Calculated properties

| Formula | Space group | Method | Remark | Result |
|---|---|---|---|---|
| Fe2RhAl3 | #12 | DFT-r2SCAN | - | magnetic moment per formula unit 0.00 μB |
| Ac2Ir5B4 | Fmmm | DFT-PBE | - | total spin moment 0.00 μB/formula unit |
| CuInMo2O8 | C2/c | DFT-r2SCAN | - | net magnetic moment 0.00 μB/formula unit |
| SrNi2F6 | #12 | TM | another spin order may be lower | net magnetic moment 4.00 μB per formula unit |
| Ag6Cr2GeF18 | #150 | PBE+U | another spin order may be lower | net magnetic moment 4.00 μB per formula unit |
| KRaEuWO6 | F-43m | DFT-r2SCAN | - | magnetic moment 6.0 μB/formula unit |
| HfNbFe4 | #216 | DFT-PBE | - | magnetic moment 5.84 μB/formula unit |
| RbPuGeS3 | #11 | r2SCAN+rVV10 | - | magnetic moment 5.00 μB/formula unit |
| CaMn2F6 | #139 | r2SCAN+U | - | total spin moment per formula unit 0.00 μB |
| Ni3Pd | #69 | vdW-DF-cx | another spin order may be lower | total spin moment 2.32 μB per formula unit |
| TaNiB | #62 | DFT-PBE | - | net moment 0.00 μB/formula unit |
| ScHfIrCo | #216 | DFT-HSE06 | - | net moment per formula unit 1.02 μB |